DFT results

Calculations on CrMg2SrH8 (space group P-3m1) with r2SCAN with spin–orbit coupling yield a total spin magnetisation (μ₀M_spin) of 0.19 T.
Calculations on interstitial Cu (Cu_i) in Si4N2O5 glass (avg. over sites) with HSE06 (remark: this method failed its lab check in oxides; a learned potential made the glass; HSE06 spreads holes too much in silica) yield an effective U for charge state +1 of 3.95 eV and an effective U for charge state 0 of -1.00 eV.
Calculations on amorphous Ta0.9La0.1O2.4 on 4H-SiC with dielectric-dependent PBE0 (remark: a learned potential made the glass) yield a calculated E_g of the dielectric of 5.574 eV.
With HSE06, we obtain for C7H5ClO2Ru (space group P2_1/c) a calculated band gap of 4.06 eV.
Calculations on antisite Ga on the Se sublattice (Ga_Se) in Ga2CaSe4 (space group I422) with HSE06 (remark: further charges may be stable) yield a (1+/3+) level relative to the valence band maximum of 0.81 eV, a (1+/3+) level's depth below the conduction band minimum of 1.82 eV, a (0/1+) level relative to the valence band maximum of 1.81 eV, a donor ionization energy (0/1+) of 0.82 eV, an acceptor ionization energy (1−/0) of 1.84 eV and a (1−/0) level's depth below the conduction band minimum of 0.79 eV.
With r2SCAN shifted to the HSE06 gap, we obtain for K2NaCo(CN)6 (space group P21/c) a refractive index n along [010] at λ = 589 nm of 1.62, a refractive index n for 589 nm light polarised at 10° to the c axis of 1.62 and a refractive index at 589 nm for light polarized almost perpendicular to the bc plane of 1.64.
Calculations on Tl2Np2PuS6 (space group C2/m) with r2SCAN+rVV10 yield a Tl 6s electron count per atom (filled states) of 1.9, a normalized first moment of the occupied Tl 6s projected density of states about E_F of -4.82 eV, a Tl 6p electron count per atom (filled states) of 0.8, a Np 6d electron count per atom (filled states) of 2.0, a Np 5f electron count per atom (filled states) of 4.1 and a normalized first moment of the occupied Np 5f projected density of states about E_F of -0.80 eV.
With HSE06 with spin–orbit coupling, we obtain for InSb2Se (space group C2/m) a m_e* of 0.28 m_0.